Q: What does DFT (r2SCAN) give for tetragonal Sc₂MgIr₄In (P4/mmm)?
A: The electrons per atom (filled shells, In 5p) is 2.3 and the band centre from the Fermi level (filled shells, In 5p) is -3.69 eV.

Task: estimate the DFT (r2SCAN) result for tetragonal Ag₆AuBi (P4/mmm).
Answer: electrons per atom (filled shells, Ag 4d) 9.9, band centre from the Fermi level (filled shells, Ag 4d) -4.76 eV, electrons per atom (filled shells, Au 5d) 9.8, band centre from the Fermi level (filled shells, Au 5d) -4.28 eV, electrons per atom (filled shells, Bi 6s) 1.9 and band centre from the Fermi level (filled shells, Bi 6s) -11.13 eV

Task: estimate the DFT (r2SCAN) result for orthorhombic TlCuPaS₃ (Cmcm).
Answer: electrons per atom (filled shells, Tl 6s) 1.9, band centre from the valence band top (filled shells, Tl 6s) -5.68 eV, electrons per atom (filled shells, Tl 6p) 0.8, electrons per atom (filled shells, Cu 3d) 9.7, band centre from the valence band top (filled shells, Cu 3d) -3.07 eV and electrons per atom (filled shells, Pa 6d) 2.5

Q: What does DFT (r2SCAN) give for trigonal Ru₂IrO₆ (P321)?
A: The electrons per atom (filled shells, Ru 4d) is 6.0, the band centre from the Fermi level (filled shells, Ru 4d) is -3.56 eV, the electrons per atom (filled shells, Ir 5d) is 6.7, the band centre from the Fermi level (filled shells, Ir 5d) is -3.63 eV, the electrons per atom (filled shells, O 2p) is 4.8 and the band centre from the Fermi level (filled shells, O 2p) is -5.18 eV.

Q: What does DFT (r2SCAN) give for VMn4Co10Ge5 (R-3m)?
A: The electrons per atom (filled shells, Ge 4s) is 1.4, the band centre from the Fermi level (filled shells, Ge 4s) is -10.20 eV, the electrons per atom (filled shells, Ge 4p) is 3.3 and the band centre from the Fermi level (filled shells, Ge 4p) is -4.74 eV.

Q: What does r2SCAN+rVV10 give for Tl5US5 (C2/m)?
A: The electrons per atom (filled shells, Tl 6s) is 1.8, the band centre from the valence band top (filled shells, Tl 6s) is -4.29 eV, the electrons per atom (filled shells, Tl 6p) is 1.0, the electrons per atom (filled shells, U 6d) is 2.6, the electrons per atom (filled shells, U 5f) is 2.8 and the band centre from the valence band top (filled shells, U 5f) is -0.72 eV.

Task: estimate the r2SCAN+rVV10 result for monoclinic C₅H₁₀Ag₂N₄S₂ (P2/c).
Answer: electrons per atom (filled shells, H 1s) 0.6, band centre from the valence band top (filled shells, H 1s) -5.74 eV, electrons per atom (filled shells, S 3p) 4.3 and band centre from the valence band top (filled shells, S 3p) -3.00 eV

Q: What does r2SCAN+rVV10 give for Ca4SbNSe (Cmcm)?
A: The electrons per atom (filled shells, Sb 5s) is 1.7, the band centre from the valence band top (filled shells, Sb 5s) is -8.45 eV, the electrons per atom (filled shells, Sb 5p) is 5.0, the band centre from the valence band top (filled shells, Sb 5p) is -1.46 eV, the electrons per atom (filled shells, N 2p) is 4.9 and the band centre from the valence band top (filled shells, N 2p) is -1.53 eV.

Q: What does DFT (r2SCAN) give for Ba2Pt3InSn4 (P-4m2)?
A: The electrons per atom (filled shells, Ba 5p) is 6.0, the band centre from the Fermi level (filled shells, Ba 5p) is -13.49 eV, the electrons per atom (filled shells, Pt 5d) is 9.2, the band centre from the Fermi level (filled shells, Pt 5d) is -3.14 eV, the electrons per atom (filled shells, In 5s) is 1.2 and the band centre from the Fermi level (filled shells, In 5s) is -6.01 eV.

Q: What does DFT (r2SCAN) give for tetragonal Fe₃Au₂ (I4/mmm)?
A: The electrons per atom (filled shells, Fe 3d) is 6.7, the band centre from the Fermi level (filled shells, Fe 3d) is -2.92 eV, the electrons per atom (filled shells, Au 5d) is 9.7 and the band centre from the Fermi level (filled shells, Au 5d) is -4.90 eV.

Task: estimate the DFT (r2SCAN) result for monoclinic SrCuMnS₃ (P2₁/m).
Answer: electrons per atom (filled shells, Cu 3d) 9.7, band centre from the Fermi level (filled shells, Cu 3d) -2.41 eV, electrons per atom (filled shells, Mn 3d) 5.2, band centre from the Fermi level (filled shells, Mn 3d) -3.48 eV, electrons per atom (filled shells, S 3p) 5.1 and band centre from the Fermi level (filled shells, S 3p) -3.36 eV

Q: What does r2SCAN+rVV10 give for monoclinic C₅H₁₀CuO₆ (P2₁)?
A: The electrons per atom (filled shells, O 2p) is 4.8 and the band centre from the valence band top (filled shells, O 2p) is -4.20 eV.

Q: What does r2SCAN+rVV10 give for monoclinic RbCdSbS₃ (P2₁/m)?
A: The electrons per atom (filled shells, Sb 5p) is 2.3, the electrons per atom (filled shells, S 3p) is 4.9 and the band centre from the valence band top (filled shells, S 3p) is -1.83 eV.

Q: What does DFT (r2SCAN) give for monoclinic Cs₂Au₃H₆ (C2/m)?
A: The electrons per atom (filled shells, Cs 5p) is 6.0, the band centre from the Fermi level (filled shells, Cs 5p) is -9.16 eV, the electrons per atom (filled shells, Au 5d) is 9.7, the band centre from the Fermi level (filled shells, Au 5d) is -3.88 eV, the electrons per atom (filled shells, H 1s) is 1.2 and the band centre from the Fermi level (filled shells, H 1s) is -5.06 eV.

Task: estimate the DFT (r2SCAN) result for tetragonal Ca₂Cu₃AgGe₄ (P4̄m2).
Answer: electrons per atom (filled shells, Cu 3d) 9.7, band centre from the Fermi level (filled shells, Cu 3d) -3.40 eV, electrons per atom (filled shells, Ag 4d) 9.7, band centre from the Fermi level (filled shells, Ag 4d) -5.41 eV, electrons per atom (filled shells, Ge 4s) 1.6 and band centre from the Fermi level (filled shells, Ge 4s) -8.53 eV